With DFT-r2SCAN, we obtain for GaAuPdZr in F-43m, No. 216 a volume of the conventional unit cell of 276.3 Å³, a number of atoms in the cell of 16 and a volume per atom of 17.27 Å³. Calculations on IrLa2Si in Amm2, No. 38 with DFT-r2SCAN yield a volume of the conventional unit cell (8 atoms) of 202.3 Å³ and a volume per atom of 25.29 Å³. Calculations on SiGe7 in P-43m, No. 215 with DFT (LDA) yield a volume of the conventional unit cell of 174.8 Å³ and a number of formula units Z of 1. Calculations on Zn3Mg4O7 in I4/mmm, No. 139 with DFT-r2SCAN yield a volume of the conventional unit cell (28 atoms) of 265.7 Å³. Calculations on PbNiO3 (lead nickelate) in R3c, No. 161 with r²SCAN+rVV10 yield a volume of the conventional unit cell (hexagonal axes) of 346.2 Å³ and a number of atoms in the cell of 30. With DFT-r2SCAN, we obtain for Hf3N4 (hafnium(IV) nitride) in I-43m, No. 217 a volume of the conventional unit cell (Z = 8) of 746.5 Å³. Calculations on RbCsGe2Br6 in Pm, No. 6 with PET-OMAD-S (machine-learned potential) yield a volume of the conventional unit cell of 353.1 Å³ and a number of formula units Z of 1. With PET-OMat-S (machine-learned potential), we obtain for In4PNSb2 in Pmm2 a volume of the conventional unit cell (Z = 1) of 222.1 Å³. Calculations on CuPt12Fe3 in P4/mmm, No. 123 with SevenNet-0 (machine-learned potential) (remark: not the ground state) yield a volume of the conventional unit cell (Z = 1) of 234.2 Å³. With DFT-PBE, we obtain for Sn3ZrO8 in I-42m, No. 121 a volume of the conventional unit cell (24 atoms) of 284.6 Å³. With DFT-PBE, we obtain for rock-salt tin selenide a volume of the conventional unit cell (Z = 4) of 221.1 Å³. With DFT (LDA), we obtain for Sn3CGe2 in P3m1, No. 156 a volume of the conventional unit cell of 140.1 Å³ and a number of formula units Z of 1. With WC, we obtain for GaIn6SbAs6 in R3m, No. 160 a volume of the conventional unit cell (hexagonal axes, Z = 3) of 1209 Å³. With DFT-r2SCAN, we obtain for BaCaMg4As4 in Cmme a volume of the conventional unit cell (40 atoms) of 984.8 Å³ and a volume per atom of 24.62 Å³. With DFT-PBEsol, we obtain for Cs2NaIrF6 in Fm-3m a volume of the conventional unit cell of 662.7 Å³, a number of atoms in the cell of 40 and a volume per atom of 16.57 Å³. With RPBE, we obtain for TaTe4 (tantalum tetratelluride) in P4/mcc, No. 124 a volume of the conventional unit cell of 317.3 Å³ and a number of atoms in the cell of 10. Calculations on Ga2TeS in R-3m, No. 166 with PET-OMat-S (machine-learned potential) yield a volume of the conventional unit cell (hexagonal axes) of 267.1 Å³ and a number of formula units Z of 3. With DFT-r2SCAN, we obtain for Ag2Mg3Sr in P6/mmm, No. 191 a volume of the conventional unit cell of 145.3 Å³, a number of formula units Z of 1 and a volume per atom of 24.21 Å³. With DFT-r2SCAN, we obtain for In2SbTe in P4/mmm, No. 123 a volume of the conventional unit cell of 116.3 Å³, a number of formula units Z of 1 and a volume per atom of 29.07 Å³. With DFT-r2SCAN, we obtain for RhCoMnGe in F-43m, No. 216 a volume of the conventional unit cell of 204.8 Å³, a number of atoms in the cell of 16 and a volume per atom of 12.80 Å³. With DFT-r2SCAN, we obtain for UPb2O5 in C2/c, No. 15 a volume of the conventional unit cell of 535.0 Å³ and a number of atoms in the cell of 32. Calculations on inverse trirutile Cr2WO6 in P42/mnm with DFT-r2SCAN (remark: not the ground state) yield a volume of the conventional unit cell (18 atoms) of 186.3 Å³. With DFT-r2SCAN, we obtain for SiO2 in R-3c a volume of the conventional unit cell (hexagonal axes, 108 atoms) of 1261 Å³ and a volume per atom of 11.68 Å³. With DFT-PBEsol, we obtain for ordered Al0.6Ga0.4P in Imm2, No. 44 a volume of the conventional unit cell of 406.6 Å³ and a number of atoms in the cell of 20.